Q: What does DFT (r2SCAN) give for GdAl (Cmcm, no. 63)?
A: The shear modulus is 43.4 GPa, the Young's modulus is 106 GPa, the Poisson ratio is 0.22, the density is 6.40 g/cm³, the hydrostatic bulk modulus is 63.4 GPa and the universal anisotropy index is 0.17.
Experimentally, GdAl (rhombic, Pbcm) has a density of 6.374 g/cm³ (X-ray density).

Q: What does r2SCAN+U give for Magnéli phase Ti7O13?
A: The shear modulus is 93 GPa and the Young's modulus is 242 GPa.

Q: What does DFT (r2SCAN) give for FeRuO4 (I4_1md, no. 109)?
A: The shear modulus is 90 GPa and the Young's modulus is 233 GPa.

Q: What does r2SCAN+rVV10 give for arsenic(III) selenide (C2/m, no. 12)?
A: The shear modulus is 20.4 GPa, the Young's modulus is 49.2 GPa, the Poisson ratio is 0.21, the density is 5.31 g/cm³, the hydrostatic bulk modulus is 24.1 GPa and the universal anisotropy index is 2.1.
Measurements on As2Se3 (amorphous) find a shear modulus of 7 GPa, a density of 4.62 g/cm³ (290 K) and a bulk modulus of 14 GPa. Measurements on As2Se3 (amorphous, glass) find a Young's modulus of 18.3 GPa and a Poisson's ratio of 0.288.

Task: estimate the DFT (r2SCAN) result for Pd5GaP (P4/mmm).
Answer: shear modulus 67.9 GPa, Young's modulus 181 GPa, Poisson ratio 0.33, density 10.2 g/cm³, hydrostatic bulk modulus 181 GPa and universal anisotropy index 0.54

Task: estimate the DFT (r2SCAN) result for Hf2TaVGe2 (Immm).
Answer: shear modulus 84.7 GPa, Young's modulus 217 GPa, Poisson ratio 0.28, density 11.8 g/cm³, hydrostatic bulk modulus 165 GPa and universal anisotropy index 1.9

Task: estimate the r2SCAN+U result for scheelite-type BaMoO4 (I41/a).
Answer: shear modulus 26 GPa and Young's modulus 68 GPa

Task: estimate the r2SCAN+rVV10 result for C10H22 (P-1).
Answer: shear modulus 5.7 GPa, Young's modulus 14.3 GPa, Poisson ratio 0.27, density 1.02 g/cm³, hydrostatic bulk modulus 9.4 GPa and universal anisotropy index 2.3

Q: What does DFT (r2SCAN) give for ordered Sn0.25Ge0.25Si0.5 (Pna2_1, no. 33)?
A: The shear modulus is 51 GPa and the Young's modulus is 125 GPa.

Q: What does DFT (r2SCAN) give for Na2SiP2 (Ibam)?
A: The shear modulus is 14.8 GPa, the Young's modulus is 38.9 GPa, the Poisson ratio is 0.31, the density is 2.08 g/cm³, the hydrostatic bulk modulus is 34.4 GPa and the universal anisotropy index is 1.9.

Task: estimate the DFT (r2SCAN) result for LaPd4Au2 (I4/mmm, no. 139).
Answer: shear modulus 34.1 GPa, Young's modulus 94.6 GPa, Poisson ratio 0.39, density 12.5 g/cm³, hydrostatic bulk modulus 139 GPa and universal anisotropy index 0.90

Q: What does DFT (r2SCAN) give for Ni6Ge2B (P-62m, no. 189)?
A: The shear modulus is 75.5 GPa, the Young's modulus is 202 GPa, the Poisson ratio is 0.34, the density is 8.82 g/cm³, the hydrostatic bulk modulus is 206 GPa and the universal anisotropy index is 1.1.

Task: estimate the DFT (r2SCAN) result for Li4NCl (R-3m, no. 166).
Answer: shear modulus 33.0 GPa, Young's modulus 78.8 GPa, Poisson ratio 0.19, density 1.71 g/cm³, hydrostatic bulk modulus 42.3 GPa and universal anisotropy index 0.14

Q: What does DFT (r2SCAN) give for Tl2HfO3 (Pnma)?
A: The shear modulus is 13 GPa and the Young's modulus is 31 GPa.

Task: estimate the DFT-PBEsol result for HfTa2N (P4/nmm, no. 129).
Answer: shear modulus 84 GPa and Young's modulus 224 GPa

Q: What does r2SCAN+U+rVV10 give for RbMoBr3Cl3 (Cm, no. 8)?
A: The shear modulus is 6 GPa and the Young's modulus is 15 GPa.